Computed values

hexagonal NbSi2N4 [P63/mmc, No. 194] / r2SCAN / max. atomic moment: 0.37 μB / magnetization: 0.00 T / FM stabilisation energy against the most favourable competing order: -4 meV per magnetic atom
orthorhombic PrGaO3 / r2SCAN / √⟨u²⟩ per Cartesian component for Pr at 0 K: 0.032 Å / √⟨u²⟩ per Cartesian component for Ga at 0 K: 0.034 Å / √⟨u²⟩ per Cartesian component for O at 0 K: 0.055 Å
Os on ZnTe(001) / r2SCAN with HSE06 band edges (remark: this method failed a lab check: a barrier's change between two contacts on one III–V crystal; this method failed a lab check: a barrier's change between two nitrides or other such compounds on Si or Ge) / n-type Schottky barrier height: 1.60 eV / p-type Schottky barrier height: 0.359 eV
trigonal LaScAg2Cd2Sb4 [P3m1, No. 156] / r2SCAN / mean atomic volume: 27.0 A^3/atom
orthorhombic Ca2MnN3 [Cmce, No. 64] / r2SCAN / mean Mn spin moment together with the spin it induces in its surroundings: 1.72 μB
tetragonal SrPd2Ga2 [P4/nmm, No. 129] / r2SCAN / average Bader charge of Sr: 1.42 e / average Bader charge of Pd: -0.91 e / average Bader charge of Ga: 0.20 e
MnN2Se2 [C2/m] / r2SCAN+rVV10 / percentage change in lattice constant a for a volume change of 1%: 0.09 / Δb/b (%) per 1% ΔV/V: 0.11 / percent expansion of the c axis for 1% volume expansion: 0.77
zinc silicon arsenide (100) [I-42d] grown on zinc germanium phosphide (100) [I-42d], lattice match 3 / r2SCAN+rVV10 with HSE06 band edges (remark: not checked against measurements) / valence band step from ZnGeP2 to ZnSiAs2: 0.27 eV / conduction band step from ZnGeP2 to ZnSiAs2: 0.09 eV
Sr2PdCu3Sb4 [P-4m2] / r2SCAN / absorptive part of the interband relative permittivity at 0.5 eV: 77 / absorptive part of the interband relative permittivity at 0.75 eV: 53 / absorptive part of the interband relative permittivity at 1 eV: 21 / absorptive part of the interband relative permittivity at 1.25 eV: 8.3 / absorptive part of the interband relative permittivity at 1.5 eV: 5.8 / absorptive part of the interband relative permittivity at 2 eV: 5.4
α-AgGaO2 [R-3m, No. 166], conduction-band electrons / HSE06 + spin-orbit coupling / thermoelectric power at 900 K and a carrier density of 1e+18 cm⁻³: -516 uV/K / thermoelectric power at 900 K and a carrier density of 1e+19 cm⁻³: -320 uV/K / thermoelectric power at 900 K and a carrier density of 1e+20 cm⁻³: -143 uV/K
monoclinic Be2MnF6 [C2/c, No. 15] / r2SCAN+U / electron band mass: 0.66 m_e
tetragonal V2Co5Ni [I4/mmm, No. 139] / PBEsol / mean atomic volume: 10.5 A^3/atom
tetragonal ordered Be2PdSe2.5S0.5 [P-4m2, No. 115], (116) surface plane / r2SCAN / VBM depth below vacuum: 5.81 eV
Ni2CuAu [I-4m2] / r2SCAN / total m_s (with SOC): 1.27 μB per formula unit
Si5C3 [R3m] / PBEsol (remark: without LO-TO splitting) / highest Γ-point phonon frequency: 857 cm-1
K2Sn2O3 [I213], electrons / r2SCAN + spin-orbit coupling / thermoelectric power at 600 K and a carrier density of 1e+18 cm⁻³: -617 uV/K / thermoelectric power at 600 K and a carrier density of 1e+19 cm⁻³: -420 uV/K / thermoelectric power at 600 K and a carrier density of 1e+20 cm⁻³: -235 uV/K / thermoelectric power at 600 K and a carrier density of 1e+21 cm⁻³: -112 uV/K
hexagonal LiBeSb [P63mc, No. 186] / r2SCAN / largest electro-optic tensor element r_ij: 3.24 pm/V / largest EO figure of merit n³r: 140 pm/V / maximum electro-optic figure of merit n³r/ε (ε along the field): 7.80 pm/V
rhombohedral Na4Sc3NpSe8 [R-3m, No. 166] / r2SCAN / valence-band separation E_v1 − E_v2 within the VBM spin channel: 0.00 eV
rhombohedral SrLaPSe [R3m, No. 160] / PBEsol / min. optical phonon freq. at Γ (imag. as negative): 97.40 cm-1
BaSr2WN4 [Pmn21] / r2SCAN / hole effective mass along the a axis: 1.1 m_e / hole effective mass along [001]: 4.0 m_e / effective mass of holes in the b direction: 11 m_e
orthorhombic La2MgZnTe5 [Cmc21, No. 36] / r2SCAN + spin-orbit coupling / band gap E_g including spin-orbit coupling (r2SCAN): 0.88 eV
cubic DyEr6S8 [Fm-3m, No. 225] / r2SCAN (remark: 4f levels left out) / calculated band gap: 0.00 eV
BaCu2F8 [C2] / r2SCAN / hole polaron coupling constant (Froehlich alpha): 12.2 / mean polar LO phonon energy: 26 meV
AlAsS3 [C2/m] / r2SCAN+rVV10 / avg. Bader vol. (Al): 5.1 Å³ / avg. Bader vol. (As): 22.5 Å³ / avg. Bader vol. (S): 29.4 Å³
monoclinic NiAuTe [Cc, No. 9] / r2SCAN+rVV10 / mean atomic volume: 18.6 A^3/atom
monoclinic KTl2RhCl6 [P21/c, No. 14] / r2SCAN+rVV10 / band center ε_4d − E_VBM of occupied Rh states: -2.28 eV / Cl 3p orbital occupancy per atom: 5.4 / band center ε_3p − E_VBM of occupied Cl states: -2.67 eV
Nd2NCl2F [Ibam] / r2SCAN / electron effective mass m_e* along the a direction: 0.52 m_e / m_e* along c: 0.57 m_e / m_e*[010]: 0.95 m_e
monoclinic ordered In0.25Al0.75As [Pm, No. 6] / PBEsol / ⟨d⟩ from the As site to its 4 NNs: 2.504 Å
cubic Be5Fe [F-43m, No. 216], spins alternating (001) planes / PBEsol+SOC / net spin moment: 0.00 μB/atom
CuGaSeS [I212121] / r2SCAN (remark: signs depend on the cell's orientation) / linear electrooptic coefficient r41 (ionic term): -0.81 pm/V / linear electrooptic coefficient r52 (ionic term): -0.68 pm/V / linear electrooptic coefficient r63 (ionic term): -0.55 pm/V
rhombohedral NaAc2US6 [R3, No. 146] / r2SCAN+rVV10 / net spin moment: 0.00 μB/atom
tetragonal ZrP2S6 [P42/m, No. 84], free holes / HSE06 + spin-orbit coupling / maximum PF/τ at 300 K: 17 ×10¹⁰ W/(m K² s) / maximum PF/τ at 600 K: 31 ×10¹⁰ W/(m K² s) / maximum PF/τ at 900 K: 38 ×10¹⁰ W/(m K² s)